Crystal & Symmetry & Functional & Result \\
\hline
Nb$_{2}$Co$_{3}$Cu & R$\bar{3}$m & SevenNet-0 (machine-learned potential) & cell volume V (hexagonal axes, Z = 3) 233.1 Å³ \\
BaZnTe2O7 & Ama2 & HSE06 hybrid DFT & cell volume V (Z = 4) 629.9 Å³ \\
LaCo$_{4}$Al$_{3}$ & R$\bar{3}$m & optB88-vdW & cell volume V (hexagonal axes, Z = 3) 355.0 Å³ \\
K$_{5}$RbOTe$_{2}$ & I4mm & GGA-PBEsol & cell volume V (18 atoms) 602.3 Å³ \\